LaMgPd2Ge2 (lanthanum magnesium palladium germanide) (space group P-3m1, No. 164), (10-10) surface plane, outermost layer LaMg, subsurface PdGe and, on the other side, outermost layer PdGe, subsurface PdGe | r²SCAN | average surface energy 1.33 J m-2 | mean tensile surface stress averaged over in-plane directions 0.4 N/m
YMgPd intermetallic (space group P-62m, No. 189), (0001) surface plane, outermost layer Y3Pd, subsurface Mg3Pd2 and, on the other side, outermost layer Mg3Pd2, subsurface Y3Pd | r²SCAN | average surface energy 1.13 J m-2 | mean tensile surface stress averaged over in-plane directions 0.7 N/m
Ti3Pt intermetallic (space group Pm-3n, No. 223), (100) surface plane, outermost layer Ti, subsurface Ti2Pt and, on the other side, outermost layer Ti2Pt, subsurface Ti | r²SCAN | average surface energy 2.24 J m-2 | mean tensile surface stress averaged over in-plane directions 2.5 N/m
CdAg2GeO4 (space group I-4, No. 82), (301) surface plane, outermost layer a half layer of O, subsurface O and Cd and, on the other side, outermost layer O, subsurface Ag, a half layer of O and Ag | r²SCAN | average surface energy 0.66 J m-2 | mean tensile surface stress averaged over in-plane directions 0.6 N/m
YCu7O12 (yttrium copper oxide) (space group Im-3, No. 204), (110) surface plane, outermost layer a half layer of O, subsurface 2 O and O and, on the other side, outermost layer a half layer of O, subsurface O | r²SCAN | average surface energy 1.25 J m-2 | mean tensile surface stress averaged over in-plane directions 2.3 N/m
NiAuF (space group Cmc21), (041) surface, ending in half a plane of Ni over F and, on the other side, ending in half a plane of Ni over AuF | r²SCAN | average surface energy 0.77 J m-2 | mean tensile surface stress averaged over in-plane directions 0.4 N/m
La4Pd10In21 intermetallic (space group C2/m, No. 12), (001) surface plane, outermost layer In, subsurface In and Pd and, on the other side, outermost layer 2 In, subsurface La | r²SCAN | average surface energy 1.05 J m-2 | mean tensile surface stress averaged over in-plane directions 1.7 N/m
Ag3FeF8 (silver iron fluoride) (space group P1, No. 1), (010) surface plane, outermost layer 2 F, subsurface 2 Ag and, on the other side, outermost layer F, subsurface F and Fe | r²SCAN | average surface energy 0.34 J m-2 | mean tensile surface stress averaged over in-plane directions 0.9 N/m